DFT results

formula; symmetry; case; theory; remark; result
N3 Na2 U1; C2/m; -; r2SCAN shifted to the HSE06 gap+SOC; -; "zero-frequency electronic refractive index 3.16; ion-clamped dielectric constant 10.0; refractive index at a wavelength of 589 nm 2.28; optical birefringence (λ → ∞) 1.635; birefringence at 589 nm 1.877; threshold energy for direct absorption of 1 per micrometer 0.87 eV"
Li3 Mn2 Np1 Se6; C2/m; -; r2SCAN; -; magnetization M 1.00 μ_B/atom
Al1 As1 In1 P1; P3m1; uniaxially strained by -1.5% along [1-100]; HSE06; -; average strain perpendicular to the loading direction 0.384 %
Co1 Cu1 P2 Y1; I-4m2; -; PET-OMat-S (machine-learned potential); without LO-TO splitting; top zone-centre optical mode 352 1/cm